First-principles data

Task: estimate the BEEF-vdW result for In3B2P3As2 (space group Imm2).
Answer: unit cell volume 421.0 Å³ and number of formula units Z 2

Q: What does r²SCAN give for LaCu9Cd2 (space group P63/mmc)?
A: The unit cell volume is 355.0 Å³, the number of formula units Z is 2 and the volume per atom is 14.79 Å³.

Q: What does PET-OMAD-S (machine-learned potential) give for TaNbAsP (space group Imm2)?
A: The unit cell volume is 130.8 Å³ and the number of atoms in the cell is 8.

Q: What does GGA-PBEsol give for SnPb3Se4 (space group Pm-3m)?
A: The unit cell volume (8 atoms) is 223.5 Å³.